With DD-RSH-CAM, we obtain for antisite antimony on the gallium sublattice (Sb(Ga)) in ordered GaSb0.25As0.75 in P-43m (remark: further charges may be stable) a zero-phonon line for hole capture in charge state +1 of 0.58 eV, a structural relaxation energy after a defect of charge +1 captures a hole of 0.28 eV, a mean phonon energy ħω for hole capture at q = +1 of 20 meV, a HR factor S, lower limit (h⁺ capture, charge state +1) of 14.0, a classical barrier for nonradiative hole capture in charge state +1 of 0.08 eV and an emission peak energy for radiative hole capture in charge state +1 of 0.29 eV. Calculations on C49 ZrSi2 (001)/orthorhombic Tl2BeF4 (001) with r2SCAN+rVV10 with HSE06 band edges (remark: this method failed a lab check: a barrier's change between two metals on one substrate) yield an n-type Schottky barrier of 1.91 eV and a p-type Schottky barrier of 3.16 eV. With r2SCAN, we obtain for ordered In0.5Ga0.5S in I4/mcm a formation energy from the elements of -0.6 eV/atom. Calculations on CaCs2Mn2Te4 in C2/m (under biaxial strain of +2.4% in the (010) plane) with r2SCAN yield a net spin moment of 0.0 μ_B/atom. Calculations on ordered BeGeAs1.5P0.5 (100) in C2 (top layer a half layer of As, then BeGe, from the bulk band edges) with r2SCAN yield a surface electron affinity of 4.4 eV. With HSE06, we obtain for Al2S4Te in I4/m a calculated bandgap energy of 2.6 eV. Calculations on CeRu4P12 in Im-3 with r2SCAN yield a volume per atom of 15 Å³ per atom. Calculations on S12Sn5Tl4 in P-1 with r2SCAN+rVV10 yield a mh at 13° to [001] of 1.4 m0, a hole effective mass at 10° from [1−10] of 2.4 m0 and a hole effective mass at 18° from [110] of 7.3 m0. Calculations on NSeU in P4/nmm with HSE06 yield a calculated Eg (one spin channel) of 0.59 eV. With r2SCAN, we obtain for ZrGeF6 in Fm-3m a per-atom electron population of the occupied F(2p) states of 5.6 and a fluorine 2p band centre (filled states only, valence band top at zero) of -3.74 eV. With r2SCAN with HSE06 band edges, we obtain for a carbon-site vacancy (V(C)) in B13C2Li in Imma a (-/2-) thermodynamic transition level above the valence band edge of 1.98 eV and a (-/2-) thermodynamic transition level below the conduction band edge of 1.41 eV. With r2SCAN, we obtain for TiCr3Ge2C2 in P3m1 an unscreened Drude plasma frequency ħω_p of 3.37 eV, an unscreened plasma energy (minimum over polarisation directions) of 2.45 eV, a ħω of the lowest plasmon of 18.72 eV, a solar energy absorption of an opaque layer of 47 %, a luminous transmittance of a 10 nm thick film of 23 % and a width of the photon-energy range with hyperbolic dispersion of 0.00 eV. Calculations on AuBr6Cs2Pd in I4/mmm with r2SCAN+rVV10 yield an average Bader volume of Cs of 36.1 Å3, an average Bader volume of Pd of 16.2 Å3, an average Bader volume of Au of 20.6 Å3 and an average Bader volume of Br of 32.2 Å3. Calculations on cubic SrF2 (111) deposited on tetragonal ZrO2 (101) with r2SCAN+rVV10 yield a work per unit area to separate the interface into two free surfaces of 0.99 J/m2, a minimum interfacial distance of 2.11 angstrom and an interface dipole of -1.29 eV. Calculations on ClFeNaO6 in P312 with r2SCAN+rVV10 yield a volume per atom of 11 Å³ per atom. Calculations on B2Ir3Tb in P6/mmm with r2SCAN yield a Tb 5d PDOS at EF (states/eV/Tb atom) of 0.17, an Ir 5d PDOS at EF (states/eV/Ir atom) of 0.34 and a B 2p PDOS at EF (states/eV/B atom) of 0.13. Calculations on IrO6SnSr2 in C2/m with MACE-MPA-0 (machine-learned potential) yield a compression modulus of 146 GPa. With r2SCAN, we obtain for B-type Dy2O3 a lattice thermal conductivity along the a axis at 300 K from the Boltzmann transport equation with r2SCAN of 3.71 W m-1 K-1, a κL along b at 300 K (r2SCAN, phonon BTE) of 4.64 W m-1 K-1, a lattice thermal conductivity along [001] at 300 K obtained by solving the BTE with r2SCAN force constants of 3.39 W m-1 K-1, a κ-weighted median phonon MFP (r2SCAN, BTE, 300 K) of 30.9 nm, a mean κ_lat at 300 K with no phonon–isotope scattering (r2SCAN phonon BTE) of 3.92 W m-1 K-1 and a Γ_4ph/Γ_total of heat-carrying phonons at 300 K (r2SCAN, BTE) of 11.3 %. Calculations on Ge6Ir7Y4 (100) in Im-3m with r2SCAN yield an E_surf of 1.9 J/m2. Calculations on CdPb3Se4 in I-42m with PBEsol yield a calculated bandgap energy of 0.7 eV. Calculations on zirconium at the niobium position (Zr(Nb)) in Mo5Nb2Ta in I4/mmm (sublattice concentration 1/8) with PBEsol yield a substitution energy E_sub of 0.4 eV. With r2SCAN+rVV10, we obtain for Cl5Cs3Cu2 in Pnma an average Bader volume of Cs of 37.2 Å3, an average Bader volume of Cu of 14.3 Å3 and an average Bader volume of Cl of 32.7 Å3. Calculations on Cu2GaBS4 in I-4 with LC-ωPBE yield a lowest optical phonon frequency at Γ (imaginary shown as negative) of 93.13 cm^-1. Calculations on CaCuN in P42/mmc with r2SCAN with spin–orbit coupling (remark: The undoped crystal's own electrons and holes change the coefficient by 10 μV/K or more up to 10¹⁹ per cm³ at 600 K and up to 10²⁰ at 900 K, and the second set's often at heavier doping and lower temperature too. Those values, of which some even have their sign reversed, hang on the gap, and on giving electrons and holes the same relaxation time. r2SCAN usually makes a gap too narrow. HSE06 gives these bands a gap of 1.36 eV) yield an intrinsic Seebeck coefficient at 300 K of -540 uV/K, an intrinsic Seebeck coefficient at 600 K of -274 uV/K and an intrinsic Seebeck coefficient at 900 K of -185 uV/K.